DFT results

We ran LDA on Ni2PPt (space group Cmcm) and found that its cell volume (Z = 4) is 183.5 Å³ and its volume per atom is 11.47 Å³.
When tetrasodium silicate (Na4SiO4) (space group P-1) is calculated with PET-OMat-S (machine-learned potential), the unit cell volume is 237.6 Å³, the number of atoms in the cell is 18 and the volume per atom is 13.20 Å³.
When Co3Ge4HfPd3 (space group Pm) is calculated with PBEsol, the unit cell volume (11 atoms) is 155.5 Å³.
We ran LDA on InGaAs2 (space group P4/mmm) and found that its volume of the conventional unit cell is 80.94 Å³ and its number of formula units Z is 1.
When FrRb3I4 (space group Cmmm) is calculated with r²SCAN+D3(BJ)-ATM, the volume of the conventional unit cell is 837.8 Å³ and the number of atoms in the cell is 16.
We ran PBE on CrF6Rb2 (space group P-3m1) and found that its unit cell volume is 153.3 Å³ and its number of formula units Z is 1.
When NbRh4Ta3 (space group I4/mmm) is calculated with PBEsol, the conventional cell volume is 245.7 Å³, the number of formula units Z is 2 and the volume per atom is 15.36 Å³.
When BaBr8Pb2Sr (space group P-1) is calculated with rVV10, the unit cell volume is 443.8 Å³ and the number of formula units Z is 1.
We ran PBEsol on infinite-layer YNiO2 (space group P4/mmm) and found that its volume of the conventional unit cell (Z = 1) is 44.73 Å³.
We ran r2SCAN on TaPd4Zn5 (space group P4/mmm) and found that its conventional cell volume is 142.9 Å³ and its number of atoms in the cell is 10.
When GeMo2Sn (space group R-3m) is calculated with PET-OMat-S (machine-learned potential), the volume of the unit cell (hexagonal axes) is 536.6 Å³ and the number of atoms in the cell is 24.
When hexagonal diyttrium dioxide sulfide (space group P-3m1) is calculated with r2SCAN, the cell volume (Z = 1) is 82.20 Å³.
We ran PBE+D3(BJ) on GaAlO3 (space group R32) and found that its unit cell volume (hexagonal axes, Z = 6) is 279.6 Å³.
We ran PBEsol on BaNaO6Ta2 (space group P4/mmm) and found that its volume of the conventional unit cell (10 atoms) is 129.2 Å³.
When Gd3RbK2S6 (space group C2/m) is calculated with r2SCAN, the conventional cell volume is 649.7 Å³ and the number of formula units Z is 2.
We ran r²SCAN+D3(BJ) on nickel diselenide (NiSe2) (space group P6_3mc) and found that its unit cell volume (Z = 2) is 111.0 Å³.